Computed values

When MgCdZn2S4 in I-42m is calculated with r2SCAN, the volume of the conventional unit cell (16 atoms) is 346.9 Å³. When Ti2TaRh in P4/mmm, tetragonal is calculated with HSE06, the unit-cell volume is 63.80 Å³ and the number of formula units Z is 1. We ran MACE-MPA-0 (machine-learned potential) on Sc8Zr2ZnHg in I4/mmm and found that its unit cell volume is 556.4 Å³, its number of formula units Z is 2 and its volume per atom is 23.18 Å³. When Cs2CdHgSb2 in P-6m2, hexagonal is calculated with mBEEF, the volume of the unit cell is 248.9 Å³, the number of formula units Z is 1 and the volume per atom is 41.49 Å³. When Y2ScIn3 in P-3m1 is calculated with PBE, the cell volume V is 152.4 Å³ and the number of formula units Z is 1. When Na2CrGe3O9 in P1 is calculated with PBE+U, the unit-cell volume is 393.0 Å³, the number of atoms in the cell is 30 and the volume per atom is 13.10 Å³. We ran PBEsol on CaHfPb2O6 in F-43m, cubic and found that its volume of the conventional unit cell (Z = 4) is 569.4 Å³. When PdPt5Cu4 in P2/m, monoclinic is calculated with PBEsol, the cell volume V (10 atoms) is 136.9 Å³. When ilmenite-type MnNiO3 is calculated with PET-OMat-S (machine-learned potential), the unit cell volume (hexagonal axes) is 297.0 Å³ and the number of formula units Z is 6. When NbVN2 in P-6m2 is calculated with PBEsol, the unit cell volume is 38.22 Å³ and the number of atoms in the cell is 4. When Cu2MgTiSTe3 in Cm, monoclinic is calculated with PBEsol, the volume of the conventional unit cell is 406.5 Å³ and the number of formula units Z is 2. When Ba4Ir2Pt2C3N in Fmmm is calculated with SG4, the unit cell volume is 1009 Å³ and the number of formula units Z is 4.